Computed values

Q: What does PBEsol give for ZrV2N3 (zirconium vanadium nitride) (R32, rhombohedral)?
A: The bulk modulus K is 307 GPa.

Task: estimate the r2SCAN+U result for YCu3Co4O12 (yttrium copper cobalt oxide) (Im-3, cubic).
Answer: elastic modulus c11 467 GPa, elastic modulus c12 140 GPa and elastic modulus c44 122 GPa

Q: What does r2SCAN give for PdIn4 (P4/mmm)?
A: The worst-axis resistivity scaling figure of merit ρ_0 × λ is 11.0 ×10⁻¹⁶ Ω m².

Q: What does r2SCAN give for Ba2Pd2Sn (Immm)?
A: The formation energy from the elements is -0.7 eV per atom.

Task: estimate the r2SCAN result for Tb2InGe2 (terbium indium germanide) (P4/mbm, tetragonal).
Answer: DOS at the Fermi level 0.44 per eV per atom

Q: What does r2SCAN give for Si at infinite dilution in Ca-Ag compound Ca3Ag8 (Im-3m, cubic) (remark: it replaces Ag; with a chemical potential of -0.1 eV for the replaced atom)?
A: The E_sol relative to the pure solute element is -0.13 eV.

Task: estimate the HSE06 result for the Ru-Rh-Au compound RuRhAu2 (I-4m2, tetragonal).
Answer: lowest q = 0 optical phonon frequency ν_opt (minus sign if imaginary) 129.0 cm^-1

Task: estimate the HSE06, as a correction to r2SCAN+rVV10 result for the (102) facet of BaCdAsF (P4/nmm, tetragonal).
Answer: E_vac − E_VBM (HSE06) 3.80 eV and E_vac − E_CBM (HSE06, most stable face) 2.15 eV